AlBNSb [#160] by DFT-PBEsol => lowest optical phonon at the zone centre (negative if imaginary) 81.87 cm⁻¹, mean linear thermal expansion coefficient at 300 K 5.197 10⁻⁶/K, thermal expansion coefficient across the c axis at 300 K 5.115 10⁻⁶/K, thermal expansion coefficient along the c axis at 300 K 5.363 10⁻⁶/K, mean Grüneisen parameter at 300 K 0.846, heat capacity at constant pressure at 300 K 74.12 J/(mol K)
ordered Ba0.5Sr0.5I2 [#174] by a learned potential, harmonic, on a structure that the potential relaxed and DFT didn't => ratio of the lowest phonon gap's upper edge to its lower (1 if there is no gap) by a learned potential 1, zero-point energy by a learned potential 14.0 meV per atom, vibrational entropy at 298 K by a learned potential 157.5 J/(mol K)